First-principles data

Rb2AuGaCl6 [Fm-3m]
functional: r2SCAN+rVV10
net magnetic moment: 0.00 μB/formula unit

Au2O5Pb [P1]
functional: r2SCAN+rVV10
remark: the magnetic order is undecided
net magnetic moment: 0.22 μB/formula unit

Co4Ga11Mg [P2/m]
functional: r²SCAN
net magnetic moment: 0.00 μB/formula unit

BiCs2Tl [Fm-3m]
functional: r2SCAN+rVV10
net magnetic moment: 0.00 μB/formula unit

Al6Pd2Pt [P-3m1]
functional: r²SCAN
net magnetic moment: 0.00 μB/formula unit

L12 FePt3 [Pm-3m]
functional: GGA-PBEsol
remark: not the ground state
net magnetic moment: 4.30 μB/formula unit

CuEuGa3 [I4mm]
functional: r²SCAN
net magnetic moment: 0.00 μB/formula unit

In4P3N9 [P21]
functional: HSE
net magnetic moment: 0.00 μB/formula unit